r2SCAN run on ScTiCo2Si2 (Pmn21), (011) surface (remark: on the Sc2Si side of (011), next to Co, Sc and Si) finished: r2SCAN energy of N2 fragments coadsorbed on neighboring sites = -1.07 eV
r2SCAN run on orthorhombic Y3ThP4 (Cmmm) finished: volume-normalised absorption cross-section of a small spherical particle in water over 400–700 nm = 9.6 μm²/μm³, volume-normalised absorption cross-section of a small spherical particle in water over 700–1350 nm = 11 μm²/μm³
PBEsol run on orthorhombic ordered Ge1.5Si1.5C2 (Imm2) finished: cell volume per atom = 12.8 A^3/atom
r²SCAN+rVV10 run on Ti4CN (Imma) finished: shear modulus = 57 GPa, Young's modulus E = 153 GPa
r²SCAN+U run on trigonal NaCdNpBr6 (P-31c) finished: convex hull distance ΔE_hull = 40 meV per atom, mass density = 4.76 g/cm^3
r2SCAN run on tetragonal Sr2Rh4Sn3As (P-4m2) finished: calculated SOC-corrected band gap = 0.00 eV
r²SCAN+rVV10 run on triclinic C13H10ClNO (P-1) finished: 44 component of the elastic stiffness tensor in Voigt notation = 7.5 GPa, 55 component of the elastic stiffness tensor in Voigt notation = 9.1 GPa, 66 component of the elastic stiffness tensor in Voigt notation = 9.0 GPa, 14 component of the elastic stiffness tensor in Voigt notation = 1.3 GPa, 15 component of the elastic stiffness tensor in Voigt notation = -1.1 GPa, 16 component of the elastic stiffness tensor in Voigt notation = 0.7 GPa
HSE06 run on rhombohedral Er2ZnSe4 (R-3m) (remark: 4f levels left out) finished: calculated direct band gap = 2.01 eV, calculated SOC-corrected band gap = 1.84 eV
r2SCAN run on orthorhombic RbAl3P6O20 (C222_1) finished: a-axis hole effective mass = 2.8 mₑ
r²SCAN+rVV10 run on hexagonal La6CuSb2 (P-62m) finished: magnetization M = 0.31 μB/atom
HSE06 with spin–orbit coupling run on Mg2Mo3O8 (P63mc) finished: intrinsic S at 900 K = -262 μV K⁻¹
HSE06 run on cubic BAs (F-43m) finished: assured m*_DOS,h (HSE06) = 0.55 mₑ
HSE06 run on Cs2GaTiS4 (Fddd) finished: calculated energy gap = 2.18 eV
r²SCAN+rVV10 run on orthorhombic AgNCO (Cmcm), at 8 GPa finished: calculated Eg^dir = 2.039 eV
r2SCAN run on hexagonal PbAl12O19 (lead hexaaluminate) (P6_3/mmc) finished: Pb 6s orbital occupancy per atom = 1.8, normalized first moment of the occupied Pb 6s projected density of states about the VBM = -4.76 eV, Pb 6p orbital occupancy per atom = 0.8, normalized first moment of the occupied Pb 6p projected density of states about the VBM = -2.80 eV, Al 3p orbital occupancy per atom = 0.7, normalized first moment of the occupied Al 3p projected density of states about the VBM = -4.52 eV
HSE06 run on monoclinic MnFeCl5 (C2/c) finished: calculated direct band gap = 1.91 eV
HSE06 run on Ta12MoW5 (P-1), close pair (remark: doubtful: it includes the strain energy of another functional's geometry) finished: pair interaction energy E_int (negative values indicate attraction) = 0.003 eV
r2SCAN run on orthorhombic Y2PdPtAl4 (Amm2) finished: Al 3p orbital occupancy per atom = 2.3, barycentre of the filled part of the Al 3p band referenced to the Fermi energy = -2.89 eV
HSE06 run on trigonal Sr3ZnSb2O9 (P-3m1) finished: high-frequency dielectric constant = 3.79, index of refraction (n) = 1.95, birefringence magnitude = 0.016, normal-incidence reflectivity from ε∞ = 0.103, αel = 22.1 Å³ per formula unit
rev-vdW-DF2 run on monoclinic AuPS2 (Pm) finished: Hill shear modulus = 15.47 GPa, polycrystalline Young's modulus (Hill) = 39.50 GPa, Poisson's ratio from the Hill-averaged bulk and shear moduli = 0.277
r2SCAN run on Ag6Zn6In (P6/mmm) finished: unscreened Drude plasma energy = 5.92 eV, lowest of the three principal unscreened plasma energies = 5.69 eV, lowest plasmon excitation energy = 10.13 eV, Q_LSP (−ε′/ε″) at 633 nm = 1.2, solar absorptance of an opaque sample = 22 %, fraction of daylight transmitted by a 10-nm-thick film = 19 %
r²SCAN+rVV10 run on tetragonal Tl2TiCl5F (I4mm) finished: convex hull distance ΔE_hull = 14 meV per atom, cohesion energy = 3.78 eV atom⁻¹, mass density = 4.90 g/cm^3, SOC-corrected formation energy = -1.844 eV atom⁻¹
HSE06 run on L10 FeNi finished: calculated energy gap = 0.00 eV
LAK run on tetragonal Mg2GeSiAs4 (I-4) finished: ΔEf = -0.36 eV atom⁻¹